When KSiB3 [R-3m] is calculated with r²SCAN+rVV10, the V/N is 12.8 Å³/atom.

When Cs3ErO3 [C2/m] is calculated with HSE (remark: 4f levels left out), the calculated min. direct gap is 3.72 eV and the calculated band gap in the presence of spin-orbit coupling is 3.70 eV.

When P-3m1 Ta2C(0001) on P63/mmc Re(0001) is calculated with r²SCAN+rVV10, the interfacial work of separation is 5.82 J/m², the shortest nearest-neighbour distance across the interface is 2.63 Å and the contact potential difference (CPD) is -0.04 eV.

When F4 Mn1 [No. 14] (300 K) is calculated with r²SCAN+U+rVV10, the percentage ratio of third-order to harmonic forces under classical thermal sampling is 16, the percentage share of four-phonon interactions in the scattering of heat-conducting phonons is 19 and the percentage of κ_lat carried by phonon coherences is 10.

When Al2 C4 Mo3 W3 [No. 156] is calculated with PET-MAD-S 1.6 (machine-learned potential), the E_form is -0.02 eV per atom.

We ran r²SCAN on Ga1 La2 Ni4 Sb3 [No. 115] and found that its ε′(633 nm) is 3.8 and its imaginary part of the dielectric constant at a wavelength of 633 nm is 15.

When In1 K2 O12 Pu3 [No. 5] is calculated with r²SCAN, the VB effective density of states at 300 K is 5.5e+20 cm⁻³, the energy separation to the next valence band of the same spin is 0.02 eV and the energy distance to the opposite-spin VBM is 0.74 eV.

When Ir1 Sr2 Zn6 [No. 164] is calculated with r²SCAN, the calculated band gap E_g is 0.00 eV.

When the (001) surface of Ca5 In6 Mg1 [No. 71] (top layer Ca, then CaIn2) is calculated with r²SCAN, the scalar surface stress ½ Tr f (positive if tensile) is 0.7 N/m.

When a disordered solid solution of BP1−xAsx (x = 0.508) [No. 216] is calculated with HSE, the calculated band gap E_g is 1.87 eV.

We ran r²SCAN on Al1 Ni1 Sc2 [No. 123] and found that its σ_abs/V for a small spherical nanoparticle in water at λ = 400–700 nm is 15 μm²/μm³ and its σ_abs/V for a small spherical nanoparticle in water at λ = 700–1350 nm is 7.7 μm²/μm³.

We ran r²SCAN+rVV10 on NaInSi2O6 pyroxene and found that its E_form is -2.69 eV per atom.